DFT results

compound  symmetry  system  theory  result  expt.
SiO2  #122  uniaxial strain ε = +2% along [110]  GGA-PBEsol  static permittivity 3.9  unstrained SiO2 (amorphous): static permittivity 3.75 (300 K)
YPtZn  #63  -  r²SCAN  states at Fermi level with spin-orbit coupling 0.47 per eV per atom; cohesive energy with spin-orbit coupling 4.57 eV/atom  -